First-principles data

P2$_{1}$3 ZrOS(110)/F$\bar{4}$3m GaAs(110) was studied in r²SCAN+rVV10 with HSE06 band edges, where its VBM of ZrOS relative to GaAs equals -2.03 eV and its CBM of ZrOS relative to GaAs equals 0.14 eV.
Within r²SCAN+U+rVV10 shifted to the HSE06 gap, Ag2MnCl4 (space group I-42m) is found to have a refractive index at 589 nm (E ⊥ c) of 1.83 and a c-axis refractive index at 589 nm of 1.89.